Simulation summary

Y7LaO12 in I2_12_12_1
functional: r2SCAN
calculated smallest valence-to-conduction band separation at the same k-point: 4.45 eV

ZnPtBa2 in Amm2
functional: r2SCAN
Im ε_inter at ħω = 3 eV: 6.3
Im ε_inter at ħω = 5 eV: 3.4